DFT results

- Sc6In2O (P-3m1, #164), (20-21) face: r2SCAN meta-GGA (remark: on (20−21), next to Sc) r2SCAN E_act for N2_ads dissociation 0.75 eV, energy of dissociatively adsorbed N2 with adjacent fragments, using the r²SCAN functional -7.58 eV